{"compound": "pyrite-type AuSb2", "method": "PBEsol + spin-orbit coupling", "ħΩ_p [eV]": 4.7, "vF,rms [×10⁶ m/s]": 0.73, "spin-summed Fermi-level DOS [per eV per atom]": 0.39, "λ": 0.45, "electron–phonon transport coupling constant λtr": 0.46, "phonon energy at 50% of the integrated transport EPC strength λtr [meV]": 6.6}